DFT results

Calculations on Y2TiPt3Al4 in P-4m2 with r2SCAN yield a DOS(E_F) of 0.68 per eV per atom.